Computed values

When W2Mo (space group C2/m, no. 12) is calculated with PBE, the unit-cell volume (12 atoms) is 191.9 Å³ and the volume per atom is 16.00 Å³.
We ran PET-OMat-S+D3(BJ) (machine-learned potential) on HfZrSi2S2 (space group Imma, no. 74) and found that its unit cell volume is 392.4 Å³, its number of formula units Z is 4 and its volume per atom is 16.35 Å³.